Calculated properties

compound & space group & system & method & remark & result \\
\hline
CsAsSe$_{2}$ & Pbca & F$_{\mathrm{Se}}$, Wyckoff position 8c at (0.14, 0.03, 0.42) & r2SCAN+rVV10 with HSE06 band edges & - & ZPL position for electron capture by a center of charge 0 0.79 eV; relaxation energy for electron capture in charge state 0 0.32 eV; avg. phonon energy (e⁻ capture at q = 0) 20 meV; HR factor S, lower limit (e⁻ capture, charge state 0) 15.7; classical NMP barrier (e⁻ capture, initial charge state 0) 0.18 eV; photoluminescence peak energy for radiative recombination of a conduction-band electron with the defect in charge state 0 0.47 eV \\
Rh$_{3}$Co$_{2}$Ru$_{3}$ & Pmm2 & at 7.5 GPa & PBEsol+DMFT & - & largest persistent d-electron local moment in the paramagnet 0.523 Bohr magnetons; largest instantaneous d-electron local moment 1.586 Bohr magnetons; mass enhancement m*/m 1.463 \\
Co$_{2}$Zr$_{3}$Sc$_{2}$ & C2/m & at 3 GPa & DFT-r2SCAN & - & longest Zr–neighbour distance in the first coordination sphere 2.749 angstrom; change in cell volume -2.939 % \\
anticotunnite Mg$_{2}$Si & - & - & DFT-r2SCAN & - & mean on-site interatomic force constant (IFC) for Mg 66 N/m; mean on-site interatomic force constant (IFC) for Si 97 N/m \\
Nb$_{2}$Te$_{3}$S & P3m1 & - & r2SCAN+rVV10 & - & atomic volume 25.6 Å3/atom \\
monoclinic TiBa$_{2}$O$_{4}$ & - & Cr$_{\mathrm{Ti}}$, at the allowed chemical potentials that minimize its formation energy & r2SCAN with HSE06 band edges & Its formation energy is below zero at every Fermi level, so either the crystal takes up this defect in bulk, or a competing phase that would limit it isn't listed & formation energy for E$_{F}$ in the middle of the band gap -0.14 eV \\
Al$_{18}$V$_{2}$Mg$_{3}$ & Fd$\bar{3}$m & - & DFT-r2SCAN & - & ⟨q$_{Bader}$⟩(Mg) 1.51 e; ⟨q$_{Bader}$⟩(V) -0.27 e; ⟨q$_{Bader}$⟩(Al) -0.22 e \\
HfK$_{2}$F$_{6}$ & C2/c & - & DFT-r2SCAN & - & stiffness coefficient c$_{44}$ 19.3 GPa; stiffness coefficient c$_{55}$ 23.8 GPa; stiffness coefficient c$_{66}$ 20.5 GPa; stiffness coefficient c$_{15}$ 0.1 GPa; stiffness coefficient c$_{25}$ -8.0 GPa; stiffness coefficient c$_{35}$ -6.0 GPa \\
CoGa2Al & Cmcm & - & DFT-r2SCAN & - & real permittivity ε′ at 633 nm 14; imaginary part of the dielectric function at 633 nm 29 \\
VFeNiRh & Pmmm & - & DFT-r2SCAN & - & average Bader volume of V 9.5 Å3; average Bader volume of Fe 11.3 Å3; average Bader volume of Ni 12.2 Å3; average Bader volume of Rh 16.4 Å3 \\
ErTeF & P4/nmm & - & DFT-PBEsol & - & E$_{f}$ -2.48 eV per atom \\
HfB$_{2}$(11$\bar{2}$0)/ferroelectric orthorhombic HfO$_{2}$(100) stack & - & - & r2SCAN+rVV10 & this method failed a lab check: work of separation & work of separation W$_{sep}$ 2.49 J m-2 \\
C$_{14}$H$_{13}$BrN$_{2}$O$_{2}$S & P$\bar{1}$ & - & r2SCAN+rVV10 shifted to the HSE06 gap & - & energy at which direct absorption first reaches 1 per micrometre 3.75 eV; computed excess of the optical onset over the energy gap 0.04 eV; energy at which direct absorption first reaches 10 per micrometre 3.75 eV; α at 589 nm (direct transitions only) 0.00 per μm; ideal PCE at 0.5 μm absorber thickness (direct transitions only) 0.4 % \\
Bi$_{2}$ZnPt$_{7}$P$_{2}$ & I4/mmm & - & DFT-r2SCAN & - & unscreened plasma energy of the conduction electrons 4.39 eV; lowest bare plasma energy over all polarisations 3.16 eV; position of the lowest plasmon resonance 16.30 eV; plasmonic FOM (−Re ε/Im ε) at 633 nm 0.33; solar absorptance at zero transmittance 35 %; visible light transmittance of a 10 nm film 17 % \\
PbCdKCs & Ama2 & - & TASK & - & electron effective mass 0.59 mₑ \\
Ir$_{2}$CoFe & I$\bar{4}$m2 & - & DFT-r2SCAN & - & interband part of Im ε(ω) at a photon energy of 3 eV 22; interband part of Im ε(ω) at a photon energy of 5 eV 6.9 \\